Calculated properties

| Crystal | Space group | Case | experiment | Theory | Remark | Result |
|---|---|---|---|---|---|---|
| BaCu$_{4}$TiO$_{17}$P$_{4}$ | P42$_{1}$2 | at 600 K | - | r2SCAN | - | lattice thermal conductivity κ$_{L}$ 1.7 W/mK; isotopically pure κ$_{ph}$ 1.8 W/mK; κ$_{ph}$ with boundary scattering for 100 nm grains 1.6 W/mK; phononic thermal diffusivity 0.59 mm²/s; volumetric heat capacity at constant volume 2.97 MJ/(m³ K); heat-capacity-weighted phonon–phonon linewidth in per cent of frequency 3.4 |
| C$_{6}$H$_{13}$NO$_{2}$ | P1 | - | - | r²SCAN+rVV10 | - | formation energy relative to the convex hull 63 meV atom⁻¹; cohesive energy E$_{c}$ 4.34 eV per atom; calculated density 1.30 g/cm3 |
| MoB2O6 | Ibam | - | - | r2SCAN | - | pressure coefficient of the band gap dE_g/dP -9.7 meV/GPa; calculated volumetric deformation potential of the energy gap 0.59 eV; calculated dE_g^dir/d ln V 0.55 eV; K 60.9 GPa |
| ZrHgAg$_{2}$STe$_{3}$ | Cm | - | - | r2SCAN | - | formation energy from the elements -0.5 eV per atom |
| AlN | F-43m | - | - | G₀W₀@r²SCAN | - | calculated min. direct gap (G0W0, incl. SOC) 6.30 eV; calculated G0W0+SOC direct–fundamental gap difference 0.95 eV |
| Hf$_{2}$SSe$_{3}$ | Pm | - | - | rev-vdW-DF2 | - | volume 24 Å3/atom |
| NiMnKF$_{6}$ | Imma | - | - | r2SCAN | - | net spin moment 0.2 μ_B/atom |
| MnAu2 | I4/mmm | - | - | r2SCAN | - | vibrational Helmholtz energy A$_{vib}$ at 50 K 20 meV atom⁻¹; vibrational Helmholtz energy A$_{vib}$ at 100 K 13 meV atom⁻¹; vibrational Helmholtz energy A$_{vib}$ at 200 K -15 meV atom⁻¹; vibrational Helmholtz energy A$_{vib}$ at 298 K -55 meV atom⁻¹; vibrational Helmholtz energy A$_{vib}$ at 600 K -220 meV atom⁻¹; vibrational Helmholtz energy A$_{vib}$ at 1000 K -499 meV atom⁻¹ |
| TiLi$_{2}$F$_{6}$ | P$\bar{3}$1m | - | - | G0W0+BSE | - | binding energy of the lowest Q = 0 exciton 3.309 eV; energy of the lowest optically active exciton 7.013 eV; index of refraction n at a wavelength of 589 nm accounting for electron-hole attraction 1.552 |
| HfSnPtSe6 | R3 | sheet, 1 layer | - | r²SCAN+D3(BJ) | - | cleaving energy 0.3 J/m² |
| Hg$_{3}$Na$_{6}$F$_{14}$ | P3 | - | - | r2SCAN | - | formation energy relative to the convex hull 78 meV atom⁻¹; cohesive energy E$_{c}$ 3.03 eV per atom; calculated density 4.81 g/cm3; SOC-corrected formation energy -2.157 eV per atom |
| Cu3Au-type HfIr$_{3}$(110) deposited on monoclinic Cu$_{2}$GeSe$_{3}$(010) | - | - | - | r²SCAN+rVV10 with HSE06 band edges | this method failed a lab check: a barrier's change between two metals on one substrate | n-type SBH -0.03 eV; p-type SBH 0.51 eV |
| AlNi$_{3}$ | Cmmm | - | AlNi3 (Pm-3m): formation enthalpy = -153 kJ/mol (298 K, Knudsen effusion mass spectrometry) | HSE06 | doubtful: it includes the strain energy of another functional's geometry | formation energy from the elements -0.3 eV per atom |
| CsNaB$_{2}$F$_{8}$ | R$\bar{3}$ | - | - | r2SCAN | - | energy separation between the two highest valence bands 0.00 eV |
| Mg6AuZn | I4/mmm | - | - | PBEsol | without LO-TO splitting | highest Γ-point phonon frequency 246 cm^-1 |
| Au$_{4}$RhMg$_{5}$ | P4/mmm | - | - | r2SCAN | - | product of resistivity and electron mean free path along the least favourable axis 16.0 ×10⁻¹⁶ Ω m² |
| CaSnTe2 | P4/mmm | - | - | PET-OMat-S (machine-learned potential) | - | frequency of the lowest Γ-point optical mode (negative values denote imaginary frequencies) -29.26 cm^-1 |
| NiHfScSi$_{2}$ | C2/m | - | - | r2SCAN | - | C44 94.3 GPa; C55 95.6 GPa; C66 95.5 GPa; C15 4.1 GPa; C25 6.9 GPa; C35 10.2 GPa |
| SnBiCsCl$_{6}$ | P312 | - | - | r²SCAN+rVV10 | - | EFG V$_{zz}$ (Cs) -0.94 ×10²¹ V/m²; asymmetry parameter η of the Cs EFG tensor 0.00; unsigned quadrupole coupling constant (QCC) of Cs 0.078 MHz; highest NQR transition frequency for Cs 0.017 MHz; EFG V$_{zz}$ (Bi) -0.053 ×10²¹ V/m²; asymmetry parameter η of the Bi EFG tensor 0.00 |
| Mg$_{3}$CaSiN$_{4}$ (110) surface | I4$_{1}$/a | N-terminated, with Ca, Ca and N beneath, from the bulk band edges | - | HSE06 | - | surface electron affinity χ 0.8 eV |
| TlGeTeO6 | P312 | - | - | r²SCAN+rVV10 | - | volume 14 Å3/atom |
| BaSi2 | P4332 | +2% biaxial strain in the (111) plane | - | SG4 | - | frequency of the lowest Γ-point optical mode (negative values denote imaginary frequencies) 53.17 cm^-1 |
| PtMgSi | Pnma | - | - | r2SCAN | - | first-neighbor distance r(Pt–Si) 2.45 Å; first-neighbor distance r(Mg–Pt) 2.76 Å |
| Nb$_{2}$ZnSr$_{3}$O$_{9}$ (10$\bar{1}$1) surface | P$\bar{3}$m1 | terminated by half a layer of ZnO$_{2}$, with SrO beneath, from the bulk band edges | - | r2SCAN | - | surface electron affinity χ 2.6 eV |